DFT results

With PET-MAD-S 1.6 (machine-learned potential), we obtain for ZrTi2N3 [P-3m1] a unit cell volume (6 atoms) of 62.44 Å³.
With DFT-PBEsol, we obtain for NiPO4 [I41md] a unit cell volume of 201.8 Å³ and a number of atoms in the cell of 24.
With DFT-r2SCAN, we obtain for Ca(PF6)2 (calcium hexafluorophosphate) [R-3] a conventional cell volume (hexagonal axes, 45 atoms) of 600.3 Å³.
Calculations on Ga2TeSe [P-6m2] with DFT (LDA) yield a unit cell volume of 212.0 Å³ and a number of formula units Z of 2.
With DFT-r2SCAN, we obtain for magnesium zinc sulfide (MgZn4S5) [P2_1] a unit-cell volume of 391.2 Å³ and a number of formula units Z of 2.
Calculations on intermetallic Ti2NbAu [Fm-3m] with SevenNet-0 (machine-learned potential) yield a volume of the unit cell of 273.9 Å³, a number of formula units Z of 4 and a volume per atom of 17.12 Å³.
Calculations on TiIrCoAl [P4mm] with DFT-PBEsol yield a cell volume V (4 atoms) of 52.24 Å³.
Calculations on CaLaNi10 [P6/mmm] with DFT-r2SCAN yield a unit cell volume of 164.3 Å³ and a number of formula units Z of 1.
Calculations on Pt2AgS3 [P-3m1] with DFT-HSE06 yield a volume of the conventional unit cell of 228.2 Å³, a number of atoms in the cell of 12 and a volume per atom of 19.02 Å³.
With DFT-PBE, we obtain for BeF2 (beryllium fluoride) [P3_121] a cell volume V (18 atoms) of 253.3 Å³.
Calculations on Zr6AsCl15 [Im-3m] with DFT-r2SCAN yield a unit cell volume of 1084 Å³ and a number of formula units Z of 2.
Calculations on barium scandium telluride (BaScTe3) [C2/m] with DFT-PBEsol yield a cell volume V (Z = 4) of 703.9 Å³.
With r²SCAN+rVV10, we obtain for rubidium potassium lead sulfide (RbKPb2S3) [Cc] a volume of the unit cell (Z = 4) of 912.0 Å³.
With DFT-PBEsol, we obtain for intermetallic ZrTiZn [P4/mmm] a unit cell volume (Z = 2) of 106.1 Å³.
With DFT-r2SCAN, we obtain for LaSe2 (lanthanum diselenide) [Immm] a unit cell volume of 357.8 Å³ and a number of formula units Z of 4.
Calculations on GaSbSeTe2 [C2/m] with HSE06+D3(BJ) (remark: doubtful: it relaxed to a cell whose proportions differ from the given one's by over 8%) yield a unit cell volume of 554.9 Å³ and a number of formula units Z of 4.
Calculations on C10H11N3O2S [Cc] with r²SCAN+rVV10 yield a unit cell volume (108 atoms) of 1042 Å³.
With DFT-PBEsol, we obtain for scandium hafnium nitride (ScHf2N2) [Immm] a volume of the unit cell (10 atoms) of 137.4 Å³.
With DFT-r2SCAN, we obtain for HfTi2CN2 [P-3m1] a cell volume V (Z = 1) of 63.13 Å³.
Calculations on intermetallic Mn2NbAl [Fm-3m] with DFT-r2SCAN yield a unit cell volume (16 atoms) of 240.6 Å³ and a volume per atom of 15.04 Å³.
With DFT-HSE06, we obtain for Ag2ZnSnS3Te [Cm] a unit cell volume of 402.6 Å³, a number of atoms in the cell of 16 and a volume per atom of 25.16 Å³.
With optPBE-vdW, we obtain for intermetallic ScV2 [P6/mmm] a unit cell volume (Z = 1) of 49.57 Å³.
With DFT-PBEsol, we obtain for tin carbide (Sn7C) [P-43m] a unit cell volume (8 atoms) of 234.5 Å³.
Calculations on InTeBr [P2_1/c] with r²SCAN+rVV10 yield a volume of the unit cell of 416.9 Å³ and a number of atoms in the cell of 12.
Calculations on BiSbSe2 [P3m1] with PBE+D3(BJ) yield a unit-cell volume (Z = 3) of 335.9 Å³.
With r²SCAN+D4, we obtain for P2SeS2 [Cm] a volume of the conventional unit cell of 419.7 Å³ and a number of atoms in the cell of 20.
Calculations on Na2ZnSiS4 [I-4] with DFT-r2SCAN yield a cell volume (16 atoms) of 352.5 Å³ and a volume per atom of 22.03 Å³.
With DFT-PBEsol, we obtain for Cd6Se3TeS2 [Cm] a unit cell volume (Z = 2) of 670.2 Å³.
Calculations on TaAs (tantalum arsenide) [Fm-3m] with DFT-PBEsol yield a unit cell volume (8 atoms) of 141.6 Å³.
Calculations on Sn3Ge3N8 [Imm2] with DFT-PBEsol yield a volume of the unit cell of 325.1 Å³ and a number of formula units Z of 2.
Calculations on SnGe3Te4 [P3m1] with DFT (LDA) yield a conventional cell volume of 236.4 Å³ and a number of formula units Z of 1.
Calculations on intermetallic MgScCu [I4mm] with DFT-r2SCAN yield a unit cell volume (Z = 2) of 112.4 Å³.